DFT results

r2SCAN and HSE06 predicts that Gd2ZrO5 (Cmcm) has an ε_s of 13.